rhombohedral NaYbS₂ (R3̄m, rhombohedral) by RPBE => ΔEf -1.50 eV atom⁻¹
orthorhombic CsCaP₃O₉ (Pnma, orthorhombic) by r2SCAN => ΔEf -2.65 eV atom⁻¹
orthorhombic Zr₃Ti₁₃ (Amm2, orthorhombic) by r2SCAN => ΔEf 0.06 eV atom⁻¹
orthorhombic BaAg₂SiS₃Se (Cmc2₁, orthorhombic) by vdW-DF-C09 (remark: doubtful: it includes the strain energy of another functional's geometry) => ΔEf -1.00 eV atom⁻¹
trigonal Ti₃VS₆ (P3̄1c, trigonal) by r2SCAN => ΔEf -1.56 eV atom⁻¹
Ge2Si (C2/m) by r2SCAN => ΔEf 0.01 eV atom⁻¹
monoclinic ScAl₇N₈ (Cm, monoclinic) by r2SCAN => ΔEf -1.61 eV atom⁻¹
orthorhombic V₃Cu (Cmmm, orthorhombic) by SevenNet-l3i5 (machine-learned potential) => ΔEf 0.10 eV atom⁻¹
rhombohedral FeSnPb₂O₆ (R3̄, rhombohedral), R3̄ ordered phase, 100% dissimilar pairs by r2SCAN+rVV10 => ΔEf -1.48 eV atom⁻¹
double perovskite Ba₂CoWO₆ by HSE06 => ΔEf -2.52 eV atom⁻¹
cubic Ba₂IrNiO₆ (Fm3̄m, cubic) by TPSS (remark: doubtful: it includes the strain energy of another functional's geometry) => ΔEf -1.66 eV atom⁻¹
Zr2PdAu3 (P4mm) by optB88-vdW => ΔEf -0.68 eV atom⁻¹
Sc6SiSe5 (C2/m) by r2SCAN => ΔEf -1.70 eV atom⁻¹
monoclinic AgHfNbO₅ (C2/c, monoclinic) by HSE06 => ΔEf -2.61 eV atom⁻¹
Ba3Y2NpO9 (Immm) by r2SCAN+U => ΔEf -3.44 eV atom⁻¹
tetragonal Zn₂SiSe₄ (I4̄2m, tetragonal) by r2SCAN => ΔEf -0.70 eV atom⁻¹
orthorhombic V₃Te₂Se (Cmcm, orthorhombic) by r2SCAN+rVV10 => ΔEf -0.76 eV atom⁻¹
cubic Mn₂Fe₃Ge (P4₃32, cubic) by r2SCAN => ΔEf -0.02 eV atom⁻¹
trigonal RbNaNpCl₆ (P3̄1c, trigonal) by r2SCAN+U => ΔEf -2.17 eV atom⁻¹
tetragonal Fe₃Ni (P4/mmm, tetragonal) by r2SCAN => ΔEf -0.04 eV atom⁻¹
cubic Co₈N (Fm3̄m, cubic) by optB86b-vdW (remark: doubtful: it includes the strain energy of another functional's geometry) => ΔEf 0.01 eV atom⁻¹
trigonal V₃Fe₈Al (P3m1, trigonal) by r2SCAN => ΔEf -0.02 eV atom⁻¹
tetragonal InAlSb₂ (P4/mmm, tetragonal) by r2SCAN (remark: doubtful: it relaxed to a cell whose proportions differ from the given one's by over 8%) => ΔEf 0.20 eV atom⁻¹
BaPd2InGe (P4/nmm) by r2SCAN => ΔEf -0.70 eV atom⁻¹